Calculated properties

At the r²SCAN+rVV10 level, Gd2PCl2 (P-3m1, trigonal) shows a mean atoms-in-molecules (AIM) charge on Gd of 1.74 e, a mean atoms-in-molecules (AIM) charge on P of -1.92 e and a mean atoms-in-molecules (AIM) charge on Cl of -0.78 e. At the r2SCAN level, In5Ti3 (P21/m, monoclinic) shows a mean atoms-in-molecules (AIM) charge on Ti of 0.93 e and a mean atoms-in-molecules (AIM) charge on In of -0.56 e. At the r2SCAN level, Au4Pd3Mn2 (C2/m, monoclinic) shows a mean atoms-in-molecules (AIM) charge on Mn of 0.98 e, a mean atoms-in-molecules (AIM) charge on Pd of -0.21 e and a mean atoms-in-molecules (AIM) charge on Au of -0.33 e. At the r²SCAN+U level, PuIn2CuO8 (P-1, triclinic) shows a mean atoms-in-molecules (AIM) charge on Cu of 1.33 e, a mean atoms-in-molecules (AIM) charge on In of 2.02 e, a mean atoms-in-molecules (AIM) charge on Pu of 2.81 e and a mean atoms-in-molecules (AIM) charge on O of -1.02 e. At the r2SCAN level, CuNi2Ti (I4/mmm, tetragonal) shows a mean atoms-in-molecules (AIM) charge on Ti of 1.44 e, a mean atoms-in-molecules (AIM) charge on Ni of -0.54 e and a mean atoms-in-molecules (AIM) charge on Cu of -0.36 e. At the r²SCAN+U level, A-site-ordered Mn2PrBaO6 shows a mean atoms-in-molecules (AIM) charge on Ba of 1.57 e, a mean atoms-in-molecules (AIM) charge on Pr of 2.25 e, a mean atoms-in-molecules (AIM) charge on Mn of 1.90 e and a mean atoms-in-molecules (AIM) charge on O of -1.27 e. At the r2SCAN level, Au2SnSb (Pmmm) shows a mean atoms-in-molecules (AIM) charge on Au of -0.67 e, a mean atoms-in-molecules (AIM) charge on Sn of 0.78 e and a mean atoms-in-molecules (AIM) charge on Sb of 0.55 e. According to r²SCAN+U, TiAl2MnO6 (R3, rhombohedral) has a mean atoms-in-molecules (AIM) charge on Mn of 1.55 e, a mean atoms-in-molecules (AIM) charge on Al of 2.59 e, a mean atoms-in-molecules (AIM) charge on Ti of 2.36 e and a mean atoms-in-molecules (AIM) charge on O of -1.52 e. According to r2SCAN, Th3PuN6 (P-1) has a mean atoms-in-molecules (AIM) charge on Th of 2.46 e, a mean atoms-in-molecules (AIM) charge on Pu of 2.22 e and a mean atoms-in-molecules (AIM) charge on N of -1.60 e. According to r2SCAN, BiCuMg14 (P-6m2, hexagonal) has a mean atoms-in-molecules (AIM) charge on Cu of -2.83 e and a mean atoms-in-molecules (AIM) charge on Bi of -2.57 e. At the r2SCAN level, AlGa6Zn2 (R3, rhombohedral) shows a mean atoms-in-molecules (AIM) charge on Zn of -0.15 e, a mean atoms-in-molecules (AIM) charge on Ga of -0.13 e and a mean atoms-in-molecules (AIM) charge on Al of 1.07 e. According to r²SCAN+U+rVV10, ordered TiI1.5Br0.5 (Pmn21, orthorhombic) has a mean atoms-in-molecules (AIM) charge on Ti of 1.39 e, a mean atoms-in-molecules (AIM) charge on I of -0.68 e and a mean atoms-in-molecules (AIM) charge on Br of -0.75 e. At the r2SCAN level, Pt9Pd4Mg11 (Cmmm, orthorhombic) shows a mean atoms-in-molecules (AIM) charge on Mg of 1.62 e, a mean atoms-in-molecules (AIM) charge on Pd of -0.87 e and a mean atoms-in-molecules (AIM) charge on Pt of -1.59 e. At the r2SCAN level, Zn3AgLa (P63/mmc, hexagonal) shows a mean atoms-in-molecules (AIM) charge on La of 1.36 e, a mean atoms-in-molecules (AIM) charge on Ag of -0.47 e and a mean atoms-in-molecules (AIM) charge on Zn of -0.30 e. According to r2SCAN, MgZrAu4 (Cmmm) has a mean atoms-in-molecules (AIM) charge on Mg of 1.65 e, a mean atoms-in-molecules (AIM) charge on Zr of 1.83 e and a mean atoms-in-molecules (AIM) charge on Au of -0.87 e. At the r2SCAN level, cubic Laves phase PbAu2 shows a mean atoms-in-molecules (AIM) charge on Au of -0.29 e and a mean atoms-in-molecules (AIM) charge on Pb of 0.58 e. At the r²SCAN+U+rVV10 level, CoRe2O8·4H2O (P-1) shows a mean atoms-in-molecules (AIM) charge on Co of 1.51 e, a mean atoms-in-molecules (AIM) charge on Re of 2.95 e, a mean atoms-in-molecules (AIM) charge on O of -1.04 e and a mean atoms-in-molecules (AIM) charge on H of 0.64 e. According to r2SCAN, LaCuGa2 (Cmcm) has a mean atoms-in-molecules (AIM) charge on La of 1.36 e, a mean atoms-in-molecules (AIM) charge on Cu of -0.48 e and a mean atoms-in-molecules (AIM) charge on Ga of -0.44 e. At the r²SCAN+rVV10 level, Cd2RaSb2 (P-3m1, trigonal) shows a mean atoms-in-molecules (AIM) charge on Ra of 1.34 e, a mean atoms-in-molecules (AIM) charge on Cd of 0.34 e and a mean atoms-in-molecules (AIM) charge on Sb of -1.01 e. At the r2SCAN level, SrCs2As2O7 (C2/c, monoclinic) shows a mean atoms-in-molecules (AIM) charge on Cs of 0.88 e, a mean atoms-in-molecules (AIM) charge on Sr of 1.70 e, a mean atoms-in-molecules (AIM) charge on As of 2.78 e and a mean atoms-in-molecules (AIM) charge on O of -1.29 e. At the r2SCAN level, HfO(SO4) (Pnma) shows a mean atoms-in-molecules (AIM) charge on Hf of 2.80 e, a mean atoms-in-molecules (AIM) charge on S of 4.19 e and a mean atoms-in-molecules (AIM) charge on O of -1.40 e. According to r2SCAN, Fe2Pd5Pt4 (P2/m) has a mean atoms-in-molecules (AIM) charge on Fe of 0.83 e, a mean atoms-in-molecules (AIM) charge on Pd of 0.01 e and a mean atoms-in-molecules (AIM) charge on Pt of -0.43 e. At the r2SCAN level, YLa2C6 (C2/m, monoclinic) shows a mean atoms-in-molecules (AIM) charge on La of 1.83 e, a mean atoms-in-molecules (AIM) charge on Y of 1.99 e and a mean atoms-in-molecules (AIM) charge on C of -0.94 e. At the r2SCAN level, Sn3Ba7N2 (Cmmm, orthorhombic) shows a mean atoms-in-molecules (AIM) charge on Ba of 1.19 e, a mean atoms-in-molecules (AIM) charge on Sn of -1.54 e and a mean atoms-in-molecules (AIM) charge on N of -1.86 e.